Calculated properties

## Ca3MgO4 (space group Cmmm, No. 65)
r²SCAN results
electron–LO-phonon coupling constant α_e: 2.69
electron polaron binding energy: 189 meV
conduction-band polaron mass: 1.1 m₀
valence-band Fröhlich constant: 4.11
h⁺ polaron binding energy: 296 meV
hole polaron effective mass: 4.4 m₀

## K2CeCl6 (space group C2/m, No. 12)
r2SCAN+rVV10 results
E_f: -2.3 eV atom⁻¹

## Pd2ZrO6 (space group P-31m, No. 162)
r²SCAN results
energy spacing of the two uppermost valence bands: 0.02 eV

## Ca3Ni2Sn3 (space group C2/m)
r²SCAN results
elastic stiffness C46: -2.6 GPa

## Nb4V2CN5 (space group P3m1, No. 156)
AM05 results
density of states N(E) averaged over approximately E_F ± 0.4 eV: 0.363 states/eV per atom

## Ba2LaPd4Sn3 (space group P-4m2, No. 115)
r²SCAN results
imaginary part of the interband dielectric function at 3 eV: 8.1
imaginary part of the interband dielectric function at 5 eV: 7.1

## MgV2Rh3Sb3 (space group Cc, No. 9)
r2SCAN + spin-orbit coupling results
magnitude of the valence-band spin splitting: 15 meV
magnitude of the conduction-band spin splitting: 0.00 meV

## C4H4CaO6 (space group C2/c, No. 15), vacancy on the hydrogen sublattice (V(H)), site 8f at 0.23 0.22 0.89
r2SCAN+rVV10 with HSE06 band edges results
zero-phonon line energy E_ZPL for capture of a hole by the defect with charge -1: 3.70 eV
Franck–Condon relaxation energy on hole trapping by the -1 charge state: 1.03 eV
mean phonon energy ħω for hole capture at q = -1: 147 meV
S (Huang–Rhys, lower bound) for h⁺ capture at q = -1: 7.0
classical barrier ΔE_b for non-radiative hole capture in the -1 charge state: 1.73 eV
emission peak energy for radiative hole capture in charge state -1: 2.67 eV

## Cu3Mg2SbO6 (space group R-3c), electrons
r2SCAN + spin-orbit coupling results
Seebeck coefficient S at room temperature and doping concentration 1e+18 cm⁻³: -441 μV K⁻¹
Seebeck coefficient S at room temperature and doping concentration 1e+19 cm⁻³: -247 μV K⁻¹
Seebeck coefficient S at room temperature and doping concentration 1e+20 cm⁻³: -91 μV K⁻¹
Seebeck coefficient S at room temperature and doping concentration 1e+21 cm⁻³: -18 μV K⁻¹

## Cu2ZnSiSe4 (space group I-42m, No. 121)
r²SCAN results
E_f: -0.5 eV atom⁻¹

## NaAgGa2Se4 (space group I-42m)
r²SCAN results
calculated band-gap energy: 0.9 eV

## CrIrSi2 (space group Pmn21, No. 31)
r²SCAN results
largest site-resolved magnetic moment: 2.30 μ_B
saturation magnetisation μ_0M_s: 0.00 T
ferromagnetic stabilization energy relative to the lowest competing magnetic order: -13 meV per magnetic atom